Ga on As's site in wurtzite GaAs (P63mc) (in the growth that favours it most) was studied in r2SCAN with HSE06 band edges, where its defect formation energy at the valence band maximum (q = 0) equals 1.70 eV, its defect formation energy at the valence band maximum (q = -1) equals 1.85 eV and its defect formation energy at the valence band maximum (q = -2) equals 2.56 eV.

Within DFT-PBE, YCrO4 (I41/amd, #141) is found to have an elastic stiffness c33 of 287 GPa, an elastic stiffness c44 of 45.0 GPa and an elastic stiffness c66 of 16.0 GPa.

Within DFT (LDA), Sc2LiGa2 (P4/mbm, #127) is found to have a density of electronic states g(E) within roughly 0.2 eV on either side of the Fermi level of 0.800 states/eV per atom.

Tantalum diffusing interstitially in Sc2O3 (Ia-3, #206) (bixbyite, q=+5) was studied in DFT-HSE06 (remark: r2SCAN's barrier changed by -0.33 eV from the smaller supercell to the larger, so it may not be converged in the cell's size), where its 3D migration energy barrier E_m equals 3.11 eV.

Within DFT-r2SCAN, In2RuO6 (R-3m, #166) (remark: the magnetic order is undecided) is found to have a net spin moment of 0.22 Bohr magnetons per atom.

Within BEEF-vdW, CsSrAs (P4/nmm) is found to have an elastic stiffness c13 of 10.87 GPa, an elastic stiffness c33 of 27.43 GPa, an elastic stiffness c44 of 3.74 GPa, a Poisson's ratio (Hill) of 0.297, a longitudinal sound velocity v_l (polycrystalline) of 2.640 km/s and a polycrystalline transverse sound velocity of 1.418 km/s.

BaAg2VSeS3 (P1, #1) was studied in DFT-r2SCAN, where its stiffness matrix element C24 equals 3.1 GPa, its stiffness matrix element C25 equals -4.0 GPa, its stiffness matrix element C26 equals -2.1 GPa, its stiffness matrix element C34 equals 5.7 GPa, its stiffness matrix element C35 equals -4.0 GPa and its stiffness matrix element C36 equals -1.5 GPa.

Cu3AgPd5 (I-4m2, #119) was studied in DFT-PBEsol (remark: doubtful), where its density of electronic states g(E) within roughly 0.2 eV on either side of the Fermi level equals 1.347 states/eV per atom.